Simulation summary

Compound, Space group, Functional, Small-sphere absorption in water over the 400–700 nm range [μm²/μm³], Small-sphere absorption in water over the 700–1350 nm range [μm²/μm³]
rhombohedral Al1 Ca1 La1, R-3m, r2SCAN, 17, 3.9